First-principles data

formula  symmetry  system  method  result
3R-calcium disilicide  R-3m, no. 166  neutral missing calcium atom (VCa), Ca-rich  r²SCAN  unrelaxed defect formation energy 2.65 eV
BaMg2Ag4Zn  R-3m, no. 166  -  SCAN+rVV10  DOS within ~0.4 eV of EF 0.400 states/eV per atom